{"formula": "Sn₇Ni₂Ca₃", "sg": "Cmmm", "xc": "PBEsol", "cell volume [Å³]": 565.4, "number of formula units Z": 2, "volume per atom [Å³]": 23.56}
{"formula": "Ba₄SbCl₅", "sg": "Immm", "xc": "r2SCAN", "cell volume (Z = 2) [Å³]": 766.2}
{"formula": "CsCoS2", "sg": "R3m", "xc": "MACE-MPA-0 (machine-learned potential)", "cell volume (hexagonal axes) [Å³]": 253.5, "number of atoms in the cell": 12, "volume per atom [Å³]": 21.13}
{"formula": "AlCu₈", "sg": "I4/mmm", "xc": "GFN1-xTB (tight binding)", "cell volume (Z = 2) [Å³]": 260.6}
{"formula": "Al₅AgPd₄", "sg": "P4/mmm", "xc": "PBEsol", "cell volume [Å³]": 144.3, "number of formula units Z": 1}
{"formula": "C3BrN", "sg": "P21/m", "xc": "HSE06+D3", "cell volume [Å³]": 204.3, "number of atoms in the cell": 10, "volume per atom [Å³]": 20.43}
{"formula": "CuAlSe2", "sg": "P42/m", "xc": "optB88-vdW", "cell volume (Z = 2) [Å³]": 211.3}
{"formula": "rock-salt tin telluride", "xc": "MACE-MPA-0 (machine-learned potential)", "cell volume [Å³]": 261.8, "number of formula units Z": 4, "volume per atom [Å³]": 32.72}
{"formula": "ordered Sn₀.₄Ge₀.₆", "sg": "C2/m", "xc": "SevenNet-0 (machine-learned potential)", "cell volume (20 atoms) [Å³]": 574.9, "volume per atom [Å³]": 28.75}
{"formula": "Zn₃Au₂La₃", "sg": "Cmcm", "xc": "r2SCAN", "cell volume [Å³]": 782.4, "number of atoms in the cell": 32, "volume per atom [Å³]": 24.45}
{"formula": "Ru₅Hf₄Si", "sg": "P4/mmm", "xc": "r2SCAN", "cell volume (10 atoms) [Å³]": 159.7, "volume per atom [Å³]": 15.97}
{"formula": "LaIr", "sg": "P63/mmc", "xc": "HISS", "cell volume [Å³]": 99.99, "number of formula units Z": 2, "volume per atom [Å³]": 25.00}
{"formula": "SnZrBa₂O₆", "sg": "P4/mmm", "xc": "PBEsol", "cell volume [Å³]": 143.3, "number of atoms in the cell": 10}
{"formula": "NiCo₃Si₈", "sg": "Pm-3m", "xc": "MS-B86bl", "cell volume (12 atoms) [Å³]": 152.0, "volume per atom [Å³]": 12.66}
{"formula": "EuB₂S₄", "sg": "P2₁/c", "xc": "r2SCAN", "cell volume (Z = 4) [Å³]": 518.6}
{"formula": "RuTaBaAs₂", "sg": "I-4m2", "xc": "PBEsol", "cell volume [Å³]": 216.2, "number of atoms in the cell": 10}